Computed values

crystal  space group  theory  result
monoclinic CePd₂Al₈  C2/m, monoclinic  r²SCAN  5d-projected local density of states at the Fermi level per eV per cerium atom 0.25; 4f-projected local density of states at the Fermi level per eV per cerium atom 0.48; 4d-projected local density of states at the Fermi level per eV per palladium atom 0.063; 3p-projected local density of states at the Fermi level per eV per aluminum atom 0.14
rhombohedral SmCo₁₂B₆  R3̄m, rhombohedral  r²SCAN  5d-projected local density of states at the Fermi level per eV per samarium atom 0.29; 3d-projected local density of states at the Fermi level per eV per cobalt atom 0.71; 2p-projected local density of states at the Fermi level per eV per boron atom 0.16